First-principles data

| Formula | Symmetry | Theory | Remark | Enthalpy of mixing ΔH_mix from the R3 end members Ti₂PdTe₃Se₃ and PdPt₂Te₃Se₃ [meV/atom] |
|---|---|---|---|---|
| PtPdTiTe₃Se₃ | R3, rhombohedral | PET-OMAD-S (machine-learned potential) | doubtful: it includes the strain energy of another functional's geometry | 60.31 |